First-principles data

Task: estimate the r²SCANh result for LiMo2O5(AsO4) (Pmmn).
Answer: magnetic moment 0.00 μB per formula unit

Q: What does PBEsol+SOC give for Ba2FeTaO6 (Fm-3m) (remark: not the ground state)?
A: The total spin moment is 4.97 μB per formula unit.

Q: What does HSE give for Mg4Zn2As3N9 (Cmc2_1)?
A: The total spin moment is 0.00 μB per formula unit.

Task: estimate the r²SCAN result for MnPd3Al4 (P4/mmm).
Answer: total spin moment 0.00 μB per formula unit

Task: estimate the r²SCAN+U result for LiNi2F6 (R3) (remark: the magnetic order is undecided).
Answer: net moment 3.00 μB/formula unit

Q: What does r²SCAN+U give for NpCl4 (I4_1/amd)?
A: The total magnetic moment per formula unit is 3.0 μB.

Q: What does SCAN give for VRh2Sn (I4/mmm) (remark: other calculations of this phase find no net moment)?
A: The net moment is 1.77 μB/formula unit.

Task: estimate the r²SCAN result for Li2V6C11 (Fmmm).
Answer: magnetic moment 0.00 μB per formula unit

Q: What does r²SCAN give for LiNb10O18 (P2_1/c)?
A: The total spin moment per formula unit is 0.00 μB.

Q: What does r²SCAN give for Mn2Ir2Au2Al (I4/mmm)?
A: The magnetic moment is 0.00 μB/formula unit.

Q: What does r²SCAN give for Ti4O3N (Pm-3m)?
A: The magnetic moment is 0.25 μB/formula unit.

Q: What does GGA-PBE give for Zr4NiP (P4/mcc)?
A: The magnetic moment is 0.00 μB/formula unit.

Task: estimate the r²SCAN+U+rVV10 result for Cs2KMnCl6 (I4/mmm).
Answer: magnetic moment 4.0 μB/formula unit

Task: estimate the r²SCAN result for Cu3Al4 (Ia-3d).
Answer: total spin moment 0.00 μB per formula unit

Q: What does mBEEF give for Ti2VS2Se4 (P3m1) (remark: another spin order may be lower)?
A: The net moment per formula unit is 1.05 μB.

Task: estimate the GGA-PBEsol result for Co2Ru2GeSi3 (Pm) (remark: another spin order may be lower).
Answer: magnetic moment per formula unit 1.07 μB

Q: What does GGA-PBE give for BaRh4O8 (I4/m)?
A: The net magnetic moment per formula unit is 0.00 μB.

Task: estimate the GGA-PBEsol result for Ta4Ge3As5 (P-42m).
Answer: magnetic moment per formula unit 0.00 μB

Task: estimate the r²SCAN result for YbNi (Pnma).
Answer: net moment per formula unit 0.00 μB

Q: What does GGA-PBEsol give for VPbO2 (R-3m) (remark: another spin order may be lower)?
A: The net moment per formula unit is 1.71 μB.

Q: What does r²SCAN give for Rb2LaOsO6 (Fm-3m)?
A: The total spin moment per formula unit is 0.93 μB.

Q: What does r²SCAN give for Ti20SbS36 (P-3m1)?
A: The total magnetic moment per formula unit is 0.00 μB.

Task: estimate the r²SCAN result for K4MgP2 (R-3m).
Answer: magnetic moment per formula unit 0.00 μB

Q: What does r²SCAN+rVV10 give for CdOI2 (P2_1/c)?
A: The total magnetic moment is 0.00 μB/formula unit.